DFT results

Formula	Symmetry	Method	Result
Rb$_2$UPo$_3$	No. 12	r2SCAN+rVV10	energy above the convex hull 0.0 meV per atom; E$_{coh}$ 3.46 eV atom⁻¹; ρ 6.70 g cm⁻³; E$_{form}$ (SOC) -0.897 eV atom⁻¹
SrCuSbS$_3$	No. 11	r²SCAN	energy above the convex hull 85 meV per atom; E$_{coh}$ 3.82 eV atom⁻¹; ρ 4.46 g cm⁻³; E$_{form}$ (SOC) -0.961 eV atom⁻¹
PdNaBr5	C2/c, monoclinic	r2SCAN+rVV10	energy above the convex hull 62 meV per atom; E$_{coh}$ 2.52 eV atom⁻¹; ρ 4.58 g cm⁻³
NaLi3Ce2Se6	C2/m	r²SCAN	energy above the convex hull 60 meV per atom; E$_{coh}$ 4.03 eV atom⁻¹; ρ 4.63 g cm⁻³